2-manganese tetraphosphide, +2% biaxial strain parallel to (010), zero out-of-plane strain / MACE-MPA-0+D3(BJ) (machine-learned potential) / lowest optical-branch frequency at the BZ center (negative for an imaginary mode) 102.3 cm^-1
tetragonal Y2Pt3AgGe4 in P-4m2, #115 / r2SCAN / mean Y Bader volume 16.0 Å3 / mean Pt Bader volume 23.9 Å3 / mean Ag Bader volume 18.4 Å3 / mean Ge Bader volume 16.3 Å3
tetragonal zinc orthotitanate, temperature: 300 K / r2SCAN / median MFP of heat-carrying phonons 95 nm / median group velocity of heat-carrying phonons 3.5 km/s / median lifetime of heat-carrying phonons 26 ps
tetragonal In2MoO6 in P42/mnm, #136 / r2SCAN / strongest infrared line wavenumber 505 cm^-1 / intensity of the strongest infrared line 3695 km/mol / IR intensity summed over all modes 14681 km/mol / highest polar longitudinal optical phonon frequency 754 cm^-1
triclinic C8H8O2 in P-1, #2 / r2SCAN+rVV10 / shear modulus 6.5 GPa / Young's modulus (Y) 17.0 GPa / negative ratio of transverse to axial strain 0.30 / mass per unit volume 1.42 g/cm3 / bulk modulus 11.5 GPa / elastic anisotropy index Aᵁ 11
monoclinic Cs2K2Zn4Sb3P in Cm, #8 / HSE06 / mean atomic volume 32.5 A^3/atom
monoclinic KBiP2S7 in P21/c, #14 / r2SCAN+rVV10 / electron effective mass 1.40 m0
Na2PdH6 in Fm-3m / r2SCAN / theoretical direct band gap 4.03 eV
orthorhombic tin monoxide in Pmn21, #31, chlorine substitutional on oxygen (Cl_O), at the chemical potential limit most favorable to the defect / r2SCAN+rVV10 with HSE06 band edges (remark: further charges may be stable) / defect formation energy ΔHD,q (q = 0, EF = EV) 1.75 eV / defect formation energy ΔHD,q (q = -1, EF = EV) 3.29 eV
SrGaTaO5 in C2/c / r2SCAN / RMS atomic displacement (Sr, a axis, 298 K) 0.107 angstrom / root mean square displacement (RMSD) of Sr along the crystallographic b axis at 298 K 0.070 angstrom / 298 K rms displacement ⟨u_c²⟩^(1/2) of strontium atoms 0.139 angstrom / RMS atomic displacement (Ga, a axis, 298 K) 0.069 angstrom / root mean square displacement (RMSD) of Ga along the crystallographic b axis at 298 K 0.064 angstrom / 298 K rms displacement ⟨u_c²⟩^(1/2) of gallium atoms 0.074 angstrom
orthorhombic MoNiB in Pnma, #62 / r2SCAN / net spin moment 0.00 μB per atom
PtCu4 in I4/m / r2SCAN / mean Bader charge on platinum atoms -0.73 e / mean Bader charge on copper atoms 0.18 e